1. WC [No. 221]: r2SCAN meta-GGA net moment 0.00 μB/formula unit
2. TiZr$_3$N$_4$ [No. 166]: DFT (PBEsol) net moment 0.00 μB/formula unit
3. Fe$_2$B$_2$O$_5$ [No. 2]: PBE0 (remark: in its own antiferromagnetic order) net moment 0.00 μB/formula unit
4. CdGdCsSe$_3$ [No. 63]: HSE06 hybrid DFT (remark: in its own antiferromagnetic order) net moment 0.00 μB/formula unit
5. Mg3V2O8 [Cmce]: r2SCAN0 net moment 0.00 μB/formula unit
6. PtCa [No. 216]: DFT (PBE) net moment 0.00 μB/formula unit
7. CuCoTi [No. 107]: r2SCAN meta-GGA net moment 0.71 μB/formula unit
8. Cr$_7$Nd$_8$SbO$_{24}$ [No. 2]: r2SCAN+U (remark: 4f moments left out) net moment 3.00 μB/formula unit
9. Sn$_2$GeO$_6$ [No. 62]: r2SCAN+rVV10 net moment 0.00 μB/formula unit
10. Ti$_6$Sr$_2$O$_{11}$N$_2$ [No. 8]: r2SCANh net moment 0.00 μB/formula unit
11. NaAgCr2F8 [Immm]: HSE06 hybrid DFT (remark: another spin order may be lower) net moment 6.0 μB/formula unit
12. Pt$_9$FeMn$_2$ [No. 123]: WC net moment 13.04 μB/formula unit
13. Ti$_3$Sc$_4$O$_{12}$ [No. 2]: HSEsol net moment 0.00 μB/formula unit
14. Ti2VC3 [Pnma]: r2SCAN meta-GGA net moment 0.00 μB/formula unit
15. Mn2Co4Ga [P63/mmc]: r2SCAN meta-GGA net moment 12.77 μB/formula unit
16. Ba6Sr2Pd [Fm-3m]: r2SCAN+rVV10 (remark: the magnetic order is undecided) net moment 0.67 μB/formula unit